Calculated properties

PET-OMat-S (machine-learned potential) predicts that hexagonal BaLaZn4 (P6/mmm, #191) has a volume of the conventional unit cell (Z = 1) of 155.7 Å³.
optB86b-vdW predicts that Heusler Co2FeGe (Fm-3m, #225) has a volume of the unit cell of 184.3 Å³ and a number of atoms in the cell of 16.
PBE0 gives alunite (KAl3(SO4)2(OH)6) a cell volume V (hexagonal axes, Z = 3) of 743.3 Å³.
PET-OMAD-S (machine-learned potential) predicts that LiNbO3-type LiOsO3 has a cell volume (hexagonal axes, Z = 6) of 289.6 Å³ and a volume per atom of 9.655 Å³.
r2SCAN gives monoclinic ZnBe2Se3 (Cc, #9) a unit-cell volume (Z = 4) of 454.1 Å³.
PBEsol predicts that cubic Ta (Fm-3m, #225) has a unit cell volume of 72.88 Å³ and a number of atoms in the cell of 4.
r2SCAN predicts that hexagonal ZrW2C (P63/mmc, #194) has a volume of the conventional unit cell (Z = 2) of 119.9 Å³.
r2SCAN+U predicts that triclinic Ba7W16AsO48 (P1, #1) has a unit cell volume of 1117 Å³ and a number of atoms in the cell of 72.
rev-vdW-DF2 gives rock-salt GeSe (Fm-3m) a unit cell volume of 179.0 Å³ and a number of atoms in the cell of 8.
HSE06 gives triclinic Li4As2O7 (P-1, #2) a unit cell volume of 304.7 Å³ and a number of formula units Z of 2.
SevenNet-0 (machine-learned potential) predicts that NbW3Co2Ni2Ge4 (Pm) has a volume of the conventional unit cell (12 atoms) of 166.5 Å³.
r2SCAN+U+rVV10 predicts that monoclinic KAgVBr6 (C2, #5) has a unit cell volume of 562.0 Å³ and a number of formula units Z of 2.
PBEsol gives Mg2STe (R3m) a unit-cell volume (hexagonal axes) of 661.6 Å³ and a number of formula units Z of 6.
r2SCAN predicts that tetragonal LaY5Cu4 (P4/mmm, #123) has a volume of the conventional unit cell of 237.2 Å³ and a number of atoms in the cell of 10.
r2SCAN predicts that rhombohedral K2RbScI6 (R3, #146) has a unit cell volume (hexagonal axes) of 1420 Å³ and a number of formula units Z of 3.
r2SCAN predicts that LuYS3 (Cmcm) has a cell volume (20 atoms) of 440.0 Å³.
GFN1-xTB (tight binding) gives rock-salt AlAs (Fm-3m, #225) a volume of the conventional unit cell (8 atoms) of 132.5 Å³ and a volume per atom of 16.56 Å³.
r2SCAN gives trigonal CaAu2ZnGa2 (P-3m1, #164) a unit cell volume of 116.6 Å³ and a number of formula units Z of 1.
PET-OMAD-S (machine-learned potential) gives chalcopyrite ZnSnP2 a volume of the conventional unit cell of 356.4 Å³ and a number of formula units Z of 4.
PET-OMat-S (machine-learned potential) predicts that Hf3TaN4 (R-3m) has a unit-cell volume (hexagonal axes) of 273.8 Å³ and a number of formula units Z of 3.
MACE-MPA-0 (machine-learned potential) predicts that orthorhombic Ag2AsS3 (Imm2, #44) has a conventional cell volume of 276.8 Å³, a number of atoms in the cell of 12 and a volume per atom of 23.07 Å³.
r2SCAN gives Y2Pt4PbGa (P312) a unit cell volume (Z = 3) of 477.3 Å³.
r2SCAN+rVV10 gives orthorhombic K2VSbSe2S3 (Pnma, #62) a unit-cell volume of 1026 Å³ and a number of formula units Z of 4.
r2SCAN predicts that Ta4B4Sb (Immm) has a volume of the unit cell of 496.8 Å³, a number of formula units Z of 4 and a volume per atom of 13.80 Å³.